## tetragonal RuCoSi₂ (space group P4/mmm, no. 123)
PET-OMat-S (machine-learned potential) results
volume of the unit cell (Z = 1): 47.06 Å³

## MAX-phase Zr₂GaC
HSE06 results
volume of the unit cell: 135.3 Å³
number of formula units Z: 2
volume per atom: 16.91 Å³